Simulation summary

| formula | space group | theory | result |
|---|---|---|---|
| Nd2SmPa3O12 (neodymium samarium protactinium oxide) | Imma, orthorhombic | r2SCAN | volume of the conventional unit cell (72 atoms) 974.9 Å³; volume per atom 13.54 Å³ |
| Mn2Y2N3Cl3 | P-6m2, hexagonal | PET-OMat-S (machine-learned potential) | volume of the unit cell (10 atoms) 180.6 Å³ |
| Ni4AlSi3 (nickel aluminum silicide) | P-6m2, hexagonal | r2SCAN | unit cell volume 94.00 Å³; number of atoms in the cell 8 |
| Fe2Sr8As2O7 | R-3m, rhombohedral | r2SCAN | volume of the unit cell (hexagonal axes, 57 atoms) 1028 Å³; volume per atom 18.04 Å³ |